{"compound": "tetragonal VPO₅", "space_group": "P4/nmm", "method": "r2SCAN+D3(BJ)", "unit cell volume (Z = 2) [Å³]": 158.3}
{"compound": "Na5CoSeO2", "space_group": "P4/mmm", "method": "r2SCAN meta-GGA", "unit cell volume (9 atoms) [Å³]": 171.0}
{"compound": "orthorhombic Ca₂SiTe₃Se", "space_group": "Amm2", "method": "PET-OMat-S (machine-learned potential)", "cell volume V (14 atoms) [Å³]": 463.2, "volume per atom [Å³]": 33.09}
{"compound": "Ag7Pb", "space_group": "Fm-3m", "method": "HSE06 hybrid DFT", "cell volume (Z = 4) [Å³]": 607.4, "volume per atom [Å³]": 18.98}